Computed values

r²SCAN+rVV10 predicts that Ba3Pb6Te2Se7 (space group P-31m) has a donor level depth EC − ED (hydrogenic model) of 1.2 meV, an aB* of a hydrogen-like donor of 104.6 Å and a static dielectric constant for point-charge screening of 62.3.